Simulation summary

Q: What does SG4 give for ScAu4 in #87 (under uniaxial strain of +2.4% in the [110] direction) (remark: without LO-TO splitting)?
A: The highest optical phonon frequency at Γ is 229 cm-1.

Task: estimate the DFT (r2SCAN) result for Tl2PtU3O12 in #166.
Answer: hull distance 65 meV/atom, cohesive energy 5.75 eV/atom, calculated density 7.74 g/cc and heat of formation with spin-orbit effects included -2.429 eV/atom

Q: What does DFT (r2SCAN) give for CaNiRuGa2 in #119?
A: The partial DOS of Ca 3d states at EF per eV and Ca atom is 0.14, the partial DOS of Ni 3d states at EF per eV and Ni atom is 0.18, the partial DOS of Ru 4d states at EF per eV and Ru atom is 0.32, the partial DOS of Ga 4s states at EF per eV and Ga atom is 0.016 and the partial DOS of Ga 4p states at EF per eV and Ga atom is 0.26.

Q: What does DFT (r2SCAN) give for BeCu on c-BN(110)?
A: The interfacial energy per unit area (γ_int) is 3.09 J/m^2.

Task: estimate the hybrid DFT (HSE06) result for a substitutional As impurity at the Te site (As_Te) in GaGeTe in #166.
Answer: acceptor ionization energy (0/1-) 0.03 eV and (0/1-) level's depth below the conduction band minimum 0.87 eV

Task: estimate the DFT-PBEsol result for Sc2Zn4AlGa3 in C222.
Answer: minimum optical phonon frequency ω_min at the Γ point (imaginary modes negative) 14.04 cm-1

Task: estimate the DFT (r2SCAN) result for Y2Sc2Ge2O in #139.
Answer: mean ε2 over 800–2500 nm (interband only, no Drude term) 18

Task: estimate the DFT (r2SCAN) result for Ca on Al's site next to interstitial Cu in alpha-Al2O3 in R-3c (remark: Ca_Al–Cu_i(+3) may not be converged).
Answer: complex binding energy for (Ca_Al-Cu_i)^3+ formed from Ca_Al^0 + Cu_i^3+ (positive if bound) 0.63 eV